| crystal | space group | functional | remark | result |
|---|---|---|---|---|
| Zn2Ge2P2SbAs | P1 | DFT-r2SCAN | - | volume of the unit cell (8 atoms) 179.8 Å³; volume per atom 22.47 Å³ |
| Rh3Ti5 | Im-3m, #229 | DFT-PBE | - | volume of the unit cell (16 atoms) 243.0 Å³ |
| Mg4YLa | F-43m, #216 | DFT-r2SCAN | - | volume of the unit cell (24 atoms) 648.7 Å³; volume per atom 27.03 Å³ |
| TiO2 | I41/amd | DFT-r2SCAN | - | volume of the unit cell (12 atoms) 292.2 Å³; volume per atom 24.35 Å³ |
| GaNbO4 | C2/m | DFT-PBEsol | - | volume of the unit cell (24 atoms) 298.7 Å³; volume per atom 12.44 Å³ |
| ScLuSi2 | Amm2, #38 | PET-OMat-S (machine-learned potential) | - | volume of the unit cell 154.0 Å³; number of formula units Z 2 |
| Sc4AgGa2In | R-3m | DFT-r2SCAN | - | volume of the unit cell (hexagonal axes) 481.5 Å³; number of formula units Z 3 |
| BiSnIn2Au | P3m1, #156 | HISS | - | volume of the unit cell 135.4 Å³; number of formula units Z 1; volume per atom 27.07 Å³ |
| Mo4V2N7 | P63/mcm, #193 | DFT-r2SCAN | - | volume of the unit cell (78 atoms) 772.2 Å³ |
| Sn3NiCr2 | Cmmm, #65 | BEEF-vdW | - | volume of the unit cell 238.7 Å³; number of formula units Z 2 |
| PtPdSi | F-43m, #216 | DFT-PBEsol | - | volume of the unit cell (12 atoms) 181.8 Å³; volume per atom 15.15 Å³ |
| SnTi4AgC2 | P-6m2, #187 | DFT-r2SCAN | - | volume of the unit cell 116.1 Å³; number of formula units Z 1; volume per atom 14.52 Å³ |
| Ti3NbPd8 | C2/m | DFT-r2SCAN | doubtful: this method may have relaxed the cell to another structure than the given one | volume of the unit cell 369.2 Å³; number of atoms in the cell 24; volume per atom 15.38 Å³ |
| PbMgCd4O8H6F4 | Pm, #6 | r2SCAN+rVV10 | - | volume of the unit cell (Z = 1) 258.5 Å³; volume per atom 10.77 Å³ |
| Al2GaAgP2S2 | Pmc21, #26 | DFT-r2SCAN | - | volume of the unit cell 334.1 Å³; number of atoms in the cell 16; volume per atom 20.88 Å³ |
| Ga2Ni2In2O9 | Pbam, #55 | PBE+U | - | volume of the unit cell 416.4 Å³; number of formula units Z 2 |
| Na2B2O5 | C2, #5 | r2SCAN+rVV10 | - | volume of the unit cell (Z = 2) 164.0 Å³ |
| GdDyBe2 | Pbcm, #57 | PBE+U | - | volume of the unit cell (16 atoms) 309.6 Å³ |
| Cu2B2O5 | C2/m, #12 | r2SCAN+U+rVV10 | - | volume of the unit cell (36 atoms) 352.8 Å³; volume per atom 9.800 Å³ |
| TaIrPtAl | R3m | HISS | doubtful: it relaxed to a cell whose proportions differ from the given one's by over 8% | volume of the unit cell (hexagonal axes, Z = 3) 185.8 Å³ |
| CdO | Fm-3m, #225 | optB88-vdW | - | volume of the unit cell (Z = 4) 107.7 Å³; volume per atom 13.47 Å³ |
| RuCoZr2Si2 | C2/m, #12 | DFT-PBEsol | doubtful: it relaxed to a cell whose proportions differ from the given one's by over 8% | volume of the unit cell (12 atoms) 181.5 Å³ |
| zinc-blende AlP | F-43m | DFT-PBEsol | - | volume of the unit cell (Z = 4) 164.3 Å³ |
| corundum-type V2O3 | - | PBE+U | - | volume of the unit cell (hexagonal axes, Z = 6) 313.5 Å³; volume per atom 10.45 Å³ |
| RbBrF | I4/mmm, #139 | DFT-HSE06 | - | volume of the unit cell 331.4 Å³; number of atoms in the cell 12 |
| Cu3PdBr8 | C2/m | r2SCAN+U+rVV10 | - | volume of the unit cell 615.8 Å³; number of formula units Z 2 |
| Tl2Te5 | I4/m, #87 | DFT (LDA) | - | volume of the unit cell 465.7 Å³; number of formula units Z 2 |
| CuLiRbSe2 | I-4m2, #119 | DFT-PBEsol | - | volume of the unit cell 222.3 Å³; number of atoms in the cell 10 |
| Fe3Sb | Pm-3m, #221 | DFT-PBE | - | volume of the unit cell 56.45 Å³; number of formula units Z 1 |
| delafossite AgInO2 | R-3m | MACE-MPA-0 (machine-learned potential) | - | volume of the unit cell (hexagonal axes) 186.9 Å³; number of formula units Z 3 |
| Zn2NiCo | P4/mmm, #123 | SOGGA | - | volume of the unit cell (Z = 1) 45.13 Å³ |
| NiBa2TeO6 | Fm-3m, #225 | r2SCAN+U | - | volume of the unit cell 535.2 Å³; number of formula units Z 4 |